Computed values

r2SCAN+rVV10 run on PdMgTe [F-43m, No. 216] finished: M_tot = 0.00 μB per formula unit